Simulation summary

Formula & Symmetry & Functional & Remark & Result \\
\hline
KHSi₂O₅ & Pnma & r2SCAN meta-GGA & - & volume of the unit cell 482.0 Å³; number of atoms in the cell 36 \\
AgCu₂GaTe₄ & I-42m & SevenNet-0 (machine-learned potential) & - & volume of the conventional unit cell 455.2 Å³; number of atoms in the cell 16 \\
IrS₂ & Pnma & rev-vdW-DF2 & - & cell volume 405.1 Å³; number of atoms in the cell 24; volume per atom 16.88 Å³ \\
YMnCuP₂ & I-4m2 & WC & not the ground state & unit cell volume 144.9 Å³; number of atoms in the cell 10; volume per atom 14.49 Å³ \\
ordered Zr₀.₂₅Ti₀.₇₅C & Cmmm & DFT (PBEsol) & - & cell volume 170.2 Å³; number of atoms in the cell 16 \\
CaAg₂Ge₂ & I4/mmm & PET-MAD-S 1.6 (machine-learned potential) & - & conventional cell volume 203.9 Å³; number of formula units Z 2 \\
CsCd₂ScBr₈ & C2/m & r2SCAN+rVV10 & - & cell volume V (24 atoms) 808.1 Å³ \\
TiCu₂Ga & F-43m & r2SCAN meta-GGA & - & unit cell volume 213.8 Å³; number of formula units Z 4 \\